Calculated properties

We ran PBEsol+DMFT on YRu4Si6 (I-42m, #121) (uniaxial [110] strain of -4.5%) and found that its largest lasting moment of a d shell in the paramagnet is 0.053 μB, its largest instantaneous moment of a d shell is 1.419 μB and its mass enhancement of the quasiparticles is 1.063.

When rhombohedral BiFeO3 (R3c) (+3.6% shear strain between [0001] and [11-20]) is calculated with PBEsol+DMFT, the largest lasting moment of a d shell in the paramagnet is 4.685 μB and the largest instantaneous moment of a d shell is 4.714 μB.